- trigonal Zr2SrCN2 (P-3m1): r²SCAN magnetic moment per formula unit 0.00 μB
- orthorhombic GeBrF (Pnma): r2SCAN+rVV10 magnetic moment per formula unit 0.00 μB